DFT results

When WB5 (tungsten boride) (P-6m2) is calculated with r2SCAN meta-GGA, the volume of the conventional unit cell is 147.8 Å³, the number of atoms in the cell is 18 and the volume per atom is 8.210 Å³.

We ran vdW-DF2 on the Ba-Cd-Ga compound BaCdGa3 (I-4m2) and found that its volume of the conventional unit cell is 283.8 Å³ and its number of formula units Z is 2.

When CaIn2Te4 (calcium indium telluride) (I422) is calculated with HSE06 hybrid DFT, the volume of the conventional unit cell (Z = 2) is 478.8 Å³.

When LaBi2ScO6 (lanthanum bismuth scandium oxide) (P21) is calculated with r2SCAN+rVV10, the volume of the conventional unit cell is 292.0 Å³, the number of atoms in the cell is 20 and the volume per atom is 14.60 Å³.

We ran r2SCAN+U on Ba2Fe6O11 (barium iron oxide) (Pnnm) and found that its volume of the conventional unit cell is 1070 Å³ and its number of formula units Z is 4.

When the Ru-Co-Sn-Al compound RuCoSnAl (P4mm) is calculated with MACE-MPA-0 (machine-learned potential), the volume of the conventional unit cell (Z = 1) is 57.36 Å³.

We ran DFT (PBE) on Hf1 O8 Si2 Zr1 (I-4m2) and found that its volume of the conventional unit cell is 268.0 Å³ and its number of formula units Z is 2.

When Nd2PtSi3 (P6222) is calculated with r2SCAN meta-GGA, the volume of the conventional unit cell (36 atoms) is 754.9 Å³.

When the U-Ru-Ga compound URuGa5 (P4/mmm) is calculated with HSE06 hybrid DFT (remark: not the ground state; doubtful), the volume of the conventional unit cell (7 atoms) is 127.4 Å³.

We ran mBEEF on SrZrSb2 (strontium zirconium antimonide) (R-3m) and found that its volume of the conventional unit cell (hexagonal axes, 12 atoms) is 362.4 Å³ and its volume per atom is 30.20 Å³.

We ran HSE06 hybrid DFT on AgPt5 (C2/m) and found that its volume of the conventional unit cell (12 atoms) is 185.0 Å³.

We ran r2SCAN+rVV10 on SrCaCo4Ge4 (strontium calcium cobalt germanide) (Cmmm) and found that its volume of the conventional unit cell is 328.1 Å³ and its number of formula units Z is 2.

We ran r2SCAN meta-GGA on Cl2 Li1 O4 Sb3 (Amm2) and found that its volume of the conventional unit cell is 330.7 Å³ and its number of atoms in the cell is 20.

We ran r2SCAN+rVV10 on NaU2Cl6 (P-3) and found that its volume of the conventional unit cell (9 atoms) is 213.7 Å³ and its volume per atom is 23.74 Å³.

We ran DFT (PBEsol) on C1 N4 Si1 Ta4 W4 (C222) and found that its volume of the conventional unit cell is 345.8 Å³ and its number of formula units Z is 2.

When Ge6 Po1 S23 Si6 (P1) is calculated with r2SCANh, the volume of the conventional unit cell (Z = 1) is 859.3 Å³.

We ran MACE-MPA-0 (machine-learned potential) on V2CrMoPt8 (Fmmm) (remark: not the ground state) and found that its volume of the conventional unit cell is 715.3 Å³ and its number of formula units Z is 4.

When antiperovskite Ba3SnO is calculated with DFT (PBE), the volume of the conventional unit cell is 165.5 Å³ and the number of formula units Z is 1.

We ran EAM (force field) on ordered W0.75Mo0.25 (Pm-3n) and found that its volume of the conventional unit cell is 133.0 Å³ and its number of atoms in the cell is 8.

When N18 W1 (P-3) is calculated with HSE06+D3, the volume of the conventional unit cell is 574.2 Å³ and the number of formula units Z is 2.

When ZnO (zinc oxide) (R3m) is calculated with PET-OMat-S+D3(BJ) (machine-learned potential), the volume of the conventional unit cell (hexagonal axes, Z = 15) is 364.0 Å³.

When Ge1 P2 Si1 (Cm) is calculated with PET-MAD-S 1.6 (machine-learned potential), the volume of the conventional unit cell is 134.6 Å³ and the number of formula units Z is 2.

We ran SevenNet-0+D3(BJ) (machine-learned potential) on O5 Te1 Ti3 (P31m) and found that its volume of the conventional unit cell (Z = 1) is 150.5 Å³.

When RbNaCuP (rubidium sodium copper phosphide) (P21/m) is calculated with MACE-MPA-0 (machine-learned potential), the volume of the conventional unit cell is 215.8 Å³ and the number of formula units Z is 2.